formula & space group & case & functional & remark & result \\
\hline
tetragonal CsHF2 & - & - & the Bethe-Salpeter equation for an X-ray absorption spectrum (on r²SCAN's bands) & - & F K-edge XANES first-peak cross section (BSE) 1.41 Mb \\
trigonal SbI3 & - & substitutional tellurium impurity at the antimony site (Te_Sb) & r²SCAN+rVV10 with HSE06 band edges & - & E_ZPL (hole capture, initial charge -1) 1.35 eV; reorganisation energy λ for hole capture by a centre of charge -1 0.41 eV; ⟨ħω⟩ (h⁺ capture, initial q = -1) 9 meV; HR factor S, lower limit (h⁺ capture, charge state -1) 44.2; classical nonradiative hole-trapping barrier (defect charge -1 before capture) 0.53 eV; peak photon energy emitted if hole capture by the -1 charge state is radiative 0.93 eV \\
SiSe & Cmc21 & - & ensemble Monte Carlo (on r²SCAN's valleys corrected by HSE06) & with imaginary phonons left out & drop in electron drift velocity from its peak to its value at twice the peak field 12 %; electron vd,max 0.79 10⁷ cm/s; electric field to reach 90% of the maximum electron drift velocity 83 kV/cm; Monte Carlo electron mobility along the field 130 cm²/(V s); mean electron energy ⟨E⟩ (F = 100 kV/cm) 0.129 eV; average electron transit velocity for the first 50 nm traveled in a 100 kV/cm field 0.80 10⁷ cm/s \\
AlB2-type UB2 & - & - & r²SCAN & - & closest B–B contact distance 1.78 angstrom; nearest-neighbour U–B distance 2.70 angstrom \\
ordered Mg0.5Zn0.5O & I-42d, #122 & - & PBEsol & - & lowest q = 0 optical phonon frequency ν_opt (minus sign if imaginary) 148.5 cm^-1; mean κ_lat (T = 300 K) 26.76 W m-1 K-1; lattice thermal conductivity κ⊥ (normal to c) at room temperature 26.02 W m-1 K-1; lattice thermal conductivity κL along c at room temperature 28.24 W m-1 K-1; Tr(κL)/3 at room temperature with zero isotopic mass variance 28.30 W m-1 K-1 \\
Li2TaNbO6 & R3, #146 & tantalum vacancy (V_Ta), under the most favorable growth conditions for the defect & r²SCAN with HSE06 band edges & - & defect formation energy of the -4 charge state for EF at the valence band edge 16.16 eV; defect formation energy of the -5 charge state for EF at the valence band edge 18.09 eV \\
AlGaN (Al fraction 0.125)/AlGaN (Al fraction 0.25), (0001) orientation, at the in-plane lattice constant of GaN & - & - & HSE06 + spin-orbit coupling & - & CBM of Al0.25Ga0.75N relative to Al0.125Ga0.875N 0.141 eV; calculated band gap of Al0.125Ga0.875N 3.466 eV; calculated band gap of Al0.25Ga0.75N 3.683 eV \\
Sr2AgAuO4 & C2/m, #12 & at T = 600 K & r²SCAN & - & frequency below which phonons contribute 50% of κL 54 cm^-1; frequency below which phonons contribute 90% of κL 175 cm^-1 \\
ordered TiSi0.75Ge0.25 & C2/m, #12 & - & r²SCAN & - & ΔEf -0.52 eV atom⁻¹ \\
NdCuSb2 & P4/nmm & - & r²SCAN & - & interband imaginary permittivity ε″ at 0.5 eV 21; interband imaginary permittivity ε″ at 0.75 eV 22; interband imaginary permittivity ε″ at 1 eV 18; interband imaginary permittivity ε″ at 1.25 eV 14; interband imaginary permittivity ε″ at 1.5 eV 15; interband imaginary permittivity ε″ at 2 eV 16 \\
Ca5Bi3O12 (11-20) & P-62m, #189 & outermost layer Ca2O2, subsurface O & r²SCAN & - & work function 3.18 eV \\
Ir2CrGa & P4/mmm, #123 & - & r²SCAN & - & largest spin magnetic moment in an atom-centered sphere 2.45 μB \\